Formula  Symmetry  Functional  Volume [Å^3/atom]
cesium rubidium manganese fluoride (Cs2RbMnF6)  I4/m, no. 87  r²SCAN+U  19.6